Computed values

| Compound | Space group | Case | Functional | Remark | Result |
|---|---|---|---|---|---|
| Hf5Te4 | I4/m | - | vdW-DF2 | - | average volume per atom 27 A^3/atom |
| NbCoCuAl intermetallic | #216 | - | r²SCAN+SOC | - | Nb orbital moment for magnetization along [110] 0.001 μB |
| strontium palladium platinum arsenide Sr$_4$Pd$_3$PtAs$_4$ | #5 | - | rSCAN | - | DOS within ~0.4 eV of E$_F$ 0.415 states/eV per atom |
| V$_2$NiRu intermetallic | #123 | - | r2SCAN | - | ΔH$_f$ -0.2 eV atom⁻¹ |
| tantalum ruthenium phosphide TaRuP | #62 | - | r²SCAN, for the best-conducting or the mean polarisation | above a zero of ε1 at 0.27 eV that is too damped to count | lowest plasmon energy (best-conducting or mean polarization) 23.70 eV |
| ordered MgTe$_{0.2}$Se$_{0.8}$ | #156 | - | r²SCAN+rVV10 | - | splitting of the top two valence bands 0.00 eV |
| tetragonal perovskite PbVO$_3$ | - | - | r²SCAN+U and HSE06 | - | largest squared electromechanical coupling factor for thickness-shear vibration 13.7 %; maximum effective transverse piezoelectric stress constant of a clamped thin film 0.64 C/m²; (e$_{31}$,f²/ε)_max 2.6 GPa |
| silver zirconium selenide Ag$_4$ZrSe$_4$ | #121 | - | r²SCAN+rVV10 and r²SCAN | signs depend on the cell's orientation | piezo constant e14 -0.31 C/m²; piezo constant e36 -0.05 C/m² |
| Al32Si16Te15S | P-4 | - | HSEsol | - | calculated VBM–CBM gap 1.5 eV |
| Li3Sr2InO4 | R3m | gap: G0W0 | the Bethe-Salpeter equation (on r²SCAN's bands, from G0W0's gap), with any spin-orbit correction | - | optical gap (first bright exciton, SOC-corrected) 2.37 eV |
| zirconium chromium nitride Zr$_3$Cr$_2$N$_5$ | #12 | neutral vacancy on the Zr sublattice (V$_\text{Zr}$) (site 1 of 2), 30 atoms per supercell, pure elements as reference | PET-OMat-S (machine-learned potential) | - | formation enthalpy 2.2 eV |
| platinum antimonide Pt$_7$Sb | #225 | - | PET-OMat-S (machine-learned potential) | - | ΔH$_f$ -0.1 eV atom⁻¹ |
| MgGaAlF6 | P312 | - | r2SCAN | - | zz component of the Mg electric-field-gradient tensor in its principal axis system 0.80 ×10²¹ V/m²; (V$_{xx}$ − V$_{yy}$)/V$_{zz}$ at the Mg site 0.00; magnitude of C$_Q$(Mg) 3.84 MHz; highest nuclear quadrupole resonance frequency of magnesium 1.15 MHz; zz component of the Ga electric-field-gradient tensor in its principal axis system -1.25 ×10²¹ V/m²; (V$_{xx}$ − V$_{yy}$)/V$_{zz}$ at the Ga site 0.00 |
| YAu$_2$Ga intermetallic | #194 | - | r2SCAN | - | G 38.4 GPa; elastic modulus 103 GPa; Poisson ratio 0.34; ρ$_{calc}$ 11.4 g/cm³; modulus of hydrostatic compression 109 GPa; universal anisotropy factor A$_U$ 0.14 |
| MgNiAl intermetallic | #62 | - | r2SCAN | metallic, and in good metals electrons carry most of the heat | K/μ 2.97; speed of sound (longitudinal) 5.80 km s⁻¹; transverse elastic wave velocity v$_t$ 2.80 km s⁻¹; Debye-averaged speed of sound 3.14 km s⁻¹; Debye temperature 379 K; minimum lattice thermal conductivity 1.0 W/(m·K) |
| zinc blende Si$_{0.5}$Ge$_{0.5}$ | #216 | P–vacancy defect pair (P$_\text{Ge}$–V$_\text{Ge}$), ordered alloy | HSE06 | P_Ge–v_Ge(+1) can rearrange into a lower defect; P_Ge–v_Ge(0) can rearrange into a lower defect; P_Ge–v_Ge can rearrange into a lower defect | (0/+) level relative to the valence band maximum 0.14 eV; (0/+) level's depth below the conduction band minimum 0.96 eV |
| hexagonal La(OH)$_3$ | - | - | HSE06 | - | calculated VBM–CBM gap 5.4 eV |
| TiPd$_2$ intermetallic | #139 | (103) facet | r2SCAN | - | work function 4.4 eV |
| cadmium beryllium sulfide CdBeS$_2$ | #33 | - | Boltzmann equation in r²SCAN+rVV10 | - | off-diagonal fraction κ$_{OD}$/κ$_L$ at 300 K (BTE, r2SCAN) 1.89 %; max-to-min anisotropy ratio of the phonon thermal conductivity at 300 K from r²SCAN BTE calculations 1.16; lowest principal lattice thermal conductivity at 300 K from the phonon Boltzmann equation with r2SCAN force constants 7.41 W/(m·K); mean phonon Γ/ω at 300 K (r2SCAN BTE) 1.12 %; directionally averaged lattice thermal conductivity κ$_L$ at 300 K from the r2SCAN phonon BTE 7.85 W/(m·K) |
| Cs2Rh3S4 | Fmmm | - | r²SCAN+rVV10 | - | density of states effective mass for electrons 10 m0; effective density of states for electrons at T = 300 K 8.1e+20 cm⁻³; E(next same-spin CB) − E(lowest CB) 0.21 eV; m$_h$* 2.4 m0; hole density-of-states effective mass 2.8 m0; effective density of states at the valence band edge at 300 K 1.2e+20 cm⁻³ |
| sodium neptunium zirconium nitride Na$_3$NpZr$_2$N$_6$ | #12 | - | r2SCAN | - | calculated direct gap E$_g$^dir 0.90 eV; calculated band gap with SOC 0.63 eV |
| wurtzite GaN | P63mc | B on Ga's site next to Sn on Ga's site | HSE06 | - | binding energy of the complex (Fermi energy at the valence band edge, positive if bound) 0.06 eV; binding energy of the complex (Fermi energy at mid-gap, positive if bound) 0.11 eV; binding energy of the complex (Fermi energy at the conduction band edge, positive if bound) 0.11 eV; binding energy of the complex (neutral defects, positive if bound) 0.11 eV |
| orthorhombic inverse perovskite Ca$_3$SiO | #62 | B substitutional on Si (B$_\text{Si}$) | r²SCAN with HSE06 band edges | - | (−/0) level relative to the valence band maximum 0.17 eV; (−/0) level's depth below the conduction band minimum 0.44 eV |
| CoGa$_3$(111) grown on TiS$_2$(0001) | - | - | r²SCAN+rVV10 | this method failed a lab check: work of separation | ideal work of separation (W$_{sep}$) 1.01 J/m² |
| lithium cerium yttrium selenide Li$_3$CeY$_2$Se$_6$ | #12 | - | HSE06 | - | calculated direct gap E$_g$^dir 2.87 eV |
| MgGeP$_2$(001)/Nb$_2$Se$_9$(001) heterointerface | - | - | r²SCAN+rVV10 with HSE06 band edges | - | valence band step from Nb$_2$Se$_9$ to MgGeP$_2$ -0.02 eV; conduction band step from Nb$_2$Se$_9$ to MgGeP$_2$ 0.58 eV |
| BaFeSi4O10 | P21212 | at 300 K | r²SCAN+U | - | κ-weighted median phonon group velocity for transport along the most conductive direction 1.7 km s⁻¹ |
| platinum molybdenum sulfide PtMoS$_4$ | #194 | - | r²SCAN+rVV10 | - | magnetization M 0.0 μB/atom |
| Ta$_3$Ga$_7$ intermetallic | #12 | - | r2SCAN | - | interband part of Im ε(ω) at a photon energy of 0.5 eV 78; interband part of Im ε(ω) at a photon energy of 0.75 eV 48; interband part of Im ε(ω) at a photon energy of 1 eV 40; interband part of Im ε(ω) at a photon energy of 1.25 eV 35; interband part of Im ε(ω) at a photon energy of 1.5 eV 29; interband part of Im ε(ω) at a photon energy of 2 eV 23 |
| SrNb$_4$O$_6$(001) grown on Au(100) | - | - | r²SCAN+rVV10 | - | ideal work of separation (W$_{sep}$) 1.68 J/m²; minimum distance across the interface d$_{min}$ 3.35 Å; interfacial contact potential -3.38 eV |
| Y$_3$Pt$_7$Ga$_4$ intermetallic | #12 | - | r2SCAN | - | interband part of Im ε(ω) at a photon energy of 0.5 eV 73; interband part of Im ε(ω) at a photon energy of 0.75 eV 44; interband part of Im ε(ω) at a photon energy of 1 eV 31; interband part of Im ε(ω) at a photon energy of 1.25 eV 30; interband part of Im ε(ω) at a photon energy of 1.5 eV 24; interband part of Im ε(ω) at a photon energy of 2 eV 18 |
| BaAlSi4O3N5 | Cmc21 | at 600 K | r2SCAN | - | median free path ℓ of the phonons that carry heat 1.5 nm; median phonon group velocity (heat-carrying modes) 2.3 km s⁻¹; median τ of heat-carrying phonons 0.68 ps |